Calculated properties

r2SCAN+rVV10 gives Cs2HfBrCl5 (space group I4mm) a m_n* parallel to the (001) plane of 2.7 m_e and an effective mass of electrons along the crystallographic c axis of 1.4 m_e.
r2SCAN meta-GGA gives the point defect Mg(Bi) in anti-ThCr2Si2-type La2BiO2 (doped with 11.1% magnesium) a unit cell dimension a of 4.095 Å, a length of lattice vector c of 14.08 Å, a ⟨d⟩ from the doped site to its 20 NNs of 3.908 Å and a volume change per atom of -0.271 %.
r2SCAN with HSE06 band edges gives the point defect V(Y) in Y3Ga5O12 garnet (remark: further charges may be stable) an emission linewidth at 300 K for electron capture by the -2 charge state of 0.68 eV.
r2SCAN+rVV10 predicts that F-43m InP(110) on R-3m Ba3Nb2O8(01-12) has an interfacial work of separation of 0.99 J m-2, a d_min (film–substrate) of 2.20 Å and an interface dipole of 1.69 eV.
SevenNet-0 (machine-learned potential) predicts that In2AlF6 (space group C2/m) has an incompressibility of 38 GPa.
r2SCAN meta-GGA predicts that TbMgSn (space group I4/mmm) has a CIE L* of 73, an a* of -1, a CIE b* of 2 and a chroma (C*_ab) of 2.
DFT (PBEsol) predicts that PdNi3Si4 (space group Amm2) ((100) in-plane biaxial strain of -1%) has a volume per atom of 11.9 Å^3/atom.
r2SCAN meta-GGA gives silver phosphate (space group R3c) an ε(0) of 15.6.
r2SCAN meta-GGA gives strontium nitrate (space group Pa-3) a frequency of the strongest IR mode of 1385 cm^-1, an infrared intensity I_IR of the strongest IR-active phonon of 3323 km/mol, a sum of IR intensities of 4070 km/mol and a maximum polar-mode LO frequency ω_LO of 1480 cm^-1.
HSE06 hybrid DFT gives K2ZnSe2 (space group Ibam) a volume per atom of 29.9 Å^3/atom.
r2SCAN meta-GGA gives silver(II) sulfate (space group P-1) an effective electron mass along a direction 44° from [010] of 1.0 m_e, an effective mass of electrons at an angle of 41° to the normal of the (100) plane of 4.3 m_e and an effective electron mass along a direction 46° from [010] of 41 m_e.
r2SCAN meta-GGA gives a (10-12)-oriented surface of K3BrCl2 (space group P-3m1) a VBM depth below vacuum of 6.12 eV.